Computed values

compound, symmetry, case, theory, remark, result
magnesium germanium nitride, I-42d, N interstitial (N_{i}), r²SCAN with HSE06 band edges, further charges may be stable, (+2/+1) charge transition level above the VBM 0.78 eV; (+2/+1) charge transition level below the CBM 3.18 eV; (0/−1) charge transition level above the VBM 2.84 eV; (0/−1) charge transition level below the CBM 1.12 eV
GaLaOS2, Pbcm, substitutional F impurity at the O site (F_{O}), HSE06 hybrid DFT, -, (+1/−1) charge transition level above the VBM 2.38 eV; (+1/−1) charge transition level below the CBM 0.66 eV
alpha-trisilicon tetranitride, -, Si interstitial (Si_{i}), r²SCAN with HSE06 band edges, -, (+3/+2) charge transition level above the VBM 0.44 eV; (+3/+2) charge transition level below the CBM 5.69 eV; (+2/+1) charge transition level above the VBM 2.84 eV; (+2/+1) charge transition level below the CBM 3.29 eV; (+1/0) charge transition level above the VBM 3.65 eV; (0/−1) charge transition level above the VBM 4.16 eV
ordered In0.25Al0.75N, Cm, "substitutional Si impurity at the Al site (Si_{Al}), site 2a: 0.5 0 0.5", DD-RSH-CAM, further charges may be stable, (+1/0) charge transition level above the VBM 4.05 eV; (+1/0) charge transition level below the CBM 0.04 eV
amorphous Ga2O3, -, "Ta on Ga's site, mean over sites", r2SCAN meta-GGA, the same calculation in HSE06 failed its lab check; a learned potential made the glass; only 3 of 6 sites gave a value, (+2/+1) charge transition level above the VBM 2.93 eV
Nb2Ba2O7, Cmc2_1, "substitutional F impurity at the O site (F_{O}), site 4a: 0 0.3 0.21", HSE06 hybrid DFT, -, (+1/0) charge transition level above the VBM 3.44 eV; (+1/0) charge transition level below the CBM 0.82 eV
Zn4B6O13, I-43m, Zn-site vacancy (V_{Zn}), r²SCAN with HSE06 band edges, -, (+2/+1) charge transition level above the VBM 0.71 eV; (+2/+1) charge transition level below the CBM 4.77 eV; (−1/−2) charge transition level above the VBM 2.63 eV; (−1/−2) charge transition level below the CBM 2.85 eV
ZnAl2Se4, I-4, interstitial H, r²SCAN with HSE06 band edges, -, (+1/−1) charge transition level above the VBM 1.90 eV; (+1/−1) charge transition level below the CBM 1.40 eV